Computed values

| crystal | symmetry | theory | remark | result |
|---|---|---|---|---|
| CuGa2Cl8 | P21/c | r2SCAN+rVV10 shifted to the HSE06 gap | - | E_onset (direct absorption, α = 1/μm) 3.07 eV; calculated optical absorption onset relative to Eg 0.10 eV; direct-transition absorption coefficient α(589 nm) 0.00 per μm; ideal solar cell efficiency for a 0.5 μm thick absorber with direct absorption only 2.5 % |
| Na4BaBr6 | Cmcm | r2SCAN+rVV10 shifted to the HSE06 gap | - | E_onset (direct absorption, α = 1/μm) 5.67 eV; calculated optical absorption onset relative to Eg 0.21 eV; E_onset (direct absorption, α = 10/μm) 6.06 eV; direct-transition absorption coefficient α(589 nm) 0.00 per μm; ideal solar cell efficiency for a 0.5 μm thick absorber with direct absorption only 0.0 % |
| K3MnH5 | I4/mcm | r2SCAN shifted to the HSE06 gap | - | E_onset (direct absorption, α = 1/μm) 4.17 eV; calculated optical absorption onset relative to Eg 0.01 eV; E_onset (direct absorption, α = 10/μm) 4.28 eV; direct-transition absorption coefficient α(589 nm) 0.00 per μm; ideal solar cell efficiency for a 0.5 μm thick absorber with direct absorption only 0.0 % |
| CsZnScF6 | Imma | r2SCAN shifted to the HSE06 gap | - | E_onset (direct absorption, α = 1/μm) 7.48 eV; calculated optical absorption onset relative to Eg 0.26 eV; E_onset (direct absorption, α = 10/μm) 8.43 eV; direct-transition absorption coefficient α(589 nm) 0.00 per μm; ideal solar cell efficiency for a 0.5 μm thick absorber with direct absorption only 0.0 % |
| RbUF5 | P21/c | r2SCAN+U shifted to the HSE06 gap | - | E_onset (direct absorption, α = 1/μm) 3.89 eV; calculated optical absorption onset relative to Eg 0.44 eV; E_onset (direct absorption, α = 10/μm) 7.27 eV; direct-transition absorption coefficient α(589 nm) 0.00 per μm; ideal solar cell efficiency for a 0.5 μm thick absorber with direct absorption only 0.5 % |
| Na2MgInF7 | Pnma | r2SCAN shifted to the HSE06 gap | - | E_onset (direct absorption, α = 1/μm) 7.54 eV; calculated optical absorption onset relative to Eg 0.12 eV; E_onset (direct absorption, α = 10/μm) 8.09 eV; direct-transition absorption coefficient α(589 nm) 0.00 per μm; ideal solar cell efficiency for a 0.5 μm thick absorber with direct absorption only 0.0 % |
| Th(AsO4)Cl | C2/m | r2SCAN shifted to the HSE06 gap | - | E_onset (direct absorption, α = 1/μm) 6.06 eV; calculated optical absorption onset relative to Eg 0.39 eV; E_onset (direct absorption, α = 10/μm) 6.59 eV; direct-transition absorption coefficient α(589 nm) 0.00 per μm; ideal solar cell efficiency for a 0.5 μm thick absorber with direct absorption only 0.0 % |
| K4Tb3ErS8 | R-3m | r2SCAN+rVV10 shifted to the HSE06 gap | 4f levels left out | E_onset (direct absorption, α = 1/μm) 3.86 eV; calculated optical absorption onset relative to Eg 0.66 eV; E_onset (direct absorption, α = 10/μm) 3.96 eV; direct-transition absorption coefficient α(589 nm) 0.00 per μm; ideal solar cell efficiency for a 0.5 μm thick absorber with direct absorption only 0.2 % |
| C6H5NO5S | P-1 | r2SCAN+rVV10 shifted to the HSE06 gap | - | E_onset (direct absorption, α = 1/μm) 4.81 eV; calculated optical absorption onset relative to Eg 0.04 eV; E_onset (direct absorption, α = 10/μm) 5.10 eV; direct-transition absorption coefficient α(589 nm) 0.00 per μm; ideal solar cell efficiency for a 0.5 μm thick absorber with direct absorption only 0.0 % |
| Mg3Mn4O7 | Immm | r2SCAN+U shifted to the HSE06 gap | - | E_onset (direct absorption, α = 1/μm) 4.10 eV; calculated optical absorption onset relative to Eg 0.78 eV; E_onset (direct absorption, α = 10/μm) 4.93 eV; direct-transition absorption coefficient α(589 nm) 0.00 per μm; ideal solar cell efficiency for a 0.5 μm thick absorber with direct absorption only 0.1 % |
| MgCdIn2Cl6 | P4mm | r2SCAN+rVV10 shifted to the HSE06 gap | - | E_onset (direct absorption, α = 1/μm) 4.33 eV; calculated optical absorption onset relative to Eg 0.89 eV; E_onset (direct absorption, α = 10/μm) 4.62 eV; direct-transition absorption coefficient α(589 nm) 0.00 per μm; ideal solar cell efficiency for a 0.5 μm thick absorber with direct absorption only 0.0 % |
| Na2Mg2WO6 | C2/m | r2SCAN shifted to the HSE06 gap | - | E_onset (direct absorption, α = 1/μm) 4.99 eV; calculated optical absorption onset relative to Eg 0.20 eV; E_onset (direct absorption, α = 10/μm) 5.21 eV; direct-transition absorption coefficient α(589 nm) 0.00 per μm; ideal solar cell efficiency for a 0.5 μm thick absorber with direct absorption only 0.0 % |
| thortveitite-type Sc2Ge2O7 | - | r2SCAN shifted to the HSE06 gap | - | E_onset (direct absorption, α = 1/μm) 6.38 eV; calculated optical absorption onset relative to Eg 0.04 eV; E_onset (direct absorption, α = 10/μm) 6.76 eV; direct-transition absorption coefficient α(589 nm) 0.00 per μm; ideal solar cell efficiency for a 0.5 μm thick absorber with direct absorption only 0.0 % |
| K3Zn2Cl2F5 | I4/mmm | r2SCAN shifted to the HSE06 gap | - | E_onset (direct absorption, α = 1/μm) 6.49 eV; calculated optical absorption onset relative to Eg 0.45 eV; E_onset (direct absorption, α = 10/μm) 7.69 eV; direct-transition absorption coefficient α(589 nm) 0.00 per μm; ideal solar cell efficiency for a 0.5 μm thick absorber with direct absorption only 0.0 % |
| Ba2SnS5 | P21/c | r2SCAN+rVV10 shifted to the HSE06 gap | - | E_onset (direct absorption, α = 1/μm) 3.12 eV; calculated optical absorption onset relative to Eg 0.12 eV; E_onset (direct absorption, α = 10/μm) 3.61 eV; direct-transition absorption coefficient α(589 nm) 0.00 per μm; ideal solar cell efficiency for a 0.5 μm thick absorber with direct absorption only 3.3 % |
| LiPO2F2 | C2/c | r2SCAN shifted to the HSE06 gap | - | E_onset (direct absorption, α = 1/μm) 8.40 eV; calculated optical absorption onset relative to Eg 0.55 eV; E_onset (direct absorption, α = 10/μm) 9.70 eV; direct-transition absorption coefficient α(589 nm) 0.00 per μm; ideal solar cell efficiency for a 0.5 μm thick absorber with direct absorption only 0.0 % |
| Na2PdSnF8 | P-1 | r2SCAN shifted to the HSE06 gap | - | E_onset (direct absorption, α = 1/μm) 3.71 eV; calculated optical absorption onset relative to Eg 0.08 eV; E_onset (direct absorption, α = 10/μm) 6.96 eV; direct-transition absorption coefficient α(589 nm) 0.00 per μm; ideal solar cell efficiency for a 0.5 μm thick absorber with direct absorption only 0.5 % |
| CaMn2Cl6 | C2/m | r2SCAN+U+rVV10 shifted to the HSE06 gap | - | E_onset (direct absorption, α = 1/μm) 5.76 eV; calculated optical absorption onset relative to Eg 0.85 eV; E_onset (direct absorption, α = 10/μm) 6.49 eV; direct-transition absorption coefficient α(589 nm) 0.00 per μm; ideal solar cell efficiency for a 0.5 μm thick absorber with direct absorption only 0.0 % |
| CuTaO3F | P-1 | r2SCAN shifted to the HSE06 gap | - | E_onset (direct absorption, α = 1/μm) 4.32 eV; calculated optical absorption onset relative to Eg 0.10 eV; E_onset (direct absorption, α = 10/μm) 4.34 eV; direct-transition absorption coefficient α(589 nm) 0.00 per μm; ideal solar cell efficiency for a 0.5 μm thick absorber with direct absorption only 0.0 % |
| CaGa4O7 | Pmn21 | r2SCAN shifted to the HSE06 gap | - | E_onset (direct absorption, α = 1/μm) 4.55 eV; calculated optical absorption onset relative to Eg 0.08 eV; E_onset (direct absorption, α = 10/μm) 5.23 eV; direct-transition absorption coefficient α(589 nm) 0.00 per μm; ideal solar cell efficiency for a 0.5 μm thick absorber with direct absorption only 0.0 % |
| TlInCl2 | P4mm | r2SCAN+rVV10 shifted to the HSE06 gap | - | E_onset (direct absorption, α = 1/μm) 2.76 eV; calculated optical absorption onset relative to Eg 0.01 eV; E_onset (direct absorption, α = 10/μm) 2.97 eV; direct-transition absorption coefficient α(589 nm) 0.00 per μm; ideal solar cell efficiency for a 0.5 μm thick absorber with direct absorption only 7.5 % |
| C18H18Br2O10 | P-1 | r2SCAN+rVV10 shifted to the HSE06 gap | - | E_onset (direct absorption, α = 1/μm) 3.91 eV; calculated optical absorption onset relative to Eg 0.19 eV; E_onset (direct absorption, α = 10/μm) 3.99 eV; direct-transition absorption coefficient α(589 nm) 0.00 per μm; ideal solar cell efficiency for a 0.5 μm thick absorber with direct absorption only 0.1 % |
| CeNdO2Cl2 | P4mm | r2SCAN+U shifted to the HSE06 gap | 4f levels left out | E_onset (direct absorption, α = 1/μm) 5.23 eV; calculated optical absorption onset relative to Eg 1.80 eV; E_onset (direct absorption, α = 10/μm) 7.32 eV; direct-transition absorption coefficient α(589 nm) 0.00 per μm; ideal solar cell efficiency for a 0.5 μm thick absorber with direct absorption only 0.0 % |
| Pb4Ga4GeS12 | P-421c | r2SCAN shifted to the HSE06 gap | - | E_onset (direct absorption, α = 1/μm) 3.25 eV; calculated optical absorption onset relative to Eg 0.12 eV; E_onset (direct absorption, α = 10/μm) 3.53 eV; direct-transition absorption coefficient α(589 nm) 0.00 per μm; ideal solar cell efficiency for a 0.5 μm thick absorber with direct absorption only 2.4 % |
| Tl3YI6 | C2 | r2SCAN shifted to the HSE06 gap + spin-orbit coupling | - | E_onset (direct absorption, α = 1/μm) 3.17 eV; calculated optical absorption onset relative to Eg 0.29 eV; E_onset (direct absorption, α = 10/μm) 3.41 eV; direct-transition absorption coefficient α(589 nm) 0.00 per μm; ideal solar cell efficiency for a 0.5 μm thick absorber with direct absorption only 2.9 % |
| CH7NO | Pbca | r2SCAN+rVV10 shifted to the HSE06 gap | - | E_onset (direct absorption, α = 1/μm) 7.06 eV; calculated optical absorption onset relative to Eg 0.15 eV; E_onset (direct absorption, α = 10/μm) 8.51 eV; direct-transition absorption coefficient α(589 nm) 0.00 per μm; ideal solar cell efficiency for a 0.5 μm thick absorber with direct absorption only 0.0 % |
| C18H18N4O10S2 | P-1 | r2SCAN+rVV10 shifted to the HSE06 gap | - | E_onset (direct absorption, α = 1/μm) 3.49 eV; calculated optical absorption onset relative to Eg 0.05 eV; E_onset (direct absorption, α = 10/μm) 4.02 eV; direct-transition absorption coefficient α(589 nm) 0.00 per μm; ideal solar cell efficiency for a 0.5 μm thick absorber with direct absorption only 1.1 % |
| K2AgAsO4 | I-4 | r2SCAN shifted to the HSE06 gap | - | E_onset (direct absorption, α = 1/μm) 3.77 eV; calculated optical absorption onset relative to Eg 0.49 eV; E_onset (direct absorption, α = 10/μm) 5.80 eV; direct-transition absorption coefficient α(589 nm) 0.00 per μm; ideal solar cell efficiency for a 0.5 μm thick absorber with direct absorption only 0.6 % |
| CsLiAc2O4 | Cmcm | r2SCAN shifted to the HSE06 gap | - | E_onset (direct absorption, α = 1/μm) 4.88 eV; calculated optical absorption onset relative to Eg 0.49 eV; E_onset (direct absorption, α = 10/μm) 5.52 eV; direct-transition absorption coefficient α(589 nm) 0.00 per μm; ideal solar cell efficiency for a 0.5 μm thick absorber with direct absorption only 0.0 % |
| Cs3La2SmS6 | C2/m | r2SCAN+rVV10 shifted to the HSE06 gap | 4f levels left out | E_onset (direct absorption, α = 1/μm) 3.48 eV; calculated optical absorption onset relative to Eg 0.26 eV; E_onset (direct absorption, α = 10/μm) 3.67 eV; direct-transition absorption coefficient α(589 nm) 0.00 per μm; ideal solar cell efficiency for a 0.5 μm thick absorber with direct absorption only 1.3 % |
| C18H16O2 | P21/c | r2SCAN+rVV10 shifted to the HSE06 gap | - | E_onset (direct absorption, α = 1/μm) 3.82 eV; calculated optical absorption onset relative to Eg 0.26 eV; E_onset (direct absorption, α = 10/μm) 5.14 eV; direct-transition absorption coefficient α(589 nm) 0.00 per μm; ideal solar cell efficiency for a 0.5 μm thick absorber with direct absorption only 0.3 % |
| C8H2CdCl2O4 | P21/c | r2SCAN+rVV10 shifted to the HSE06 gap | - | E_onset (direct absorption, α = 1/μm) 3.89 eV; calculated optical absorption onset relative to Eg 0.04 eV; E_onset (direct absorption, α = 10/μm) 4.24 eV; direct-transition absorption coefficient α(589 nm) 0.00 per μm; ideal solar cell efficiency for a 0.5 μm thick absorber with direct absorption only 0.1 % |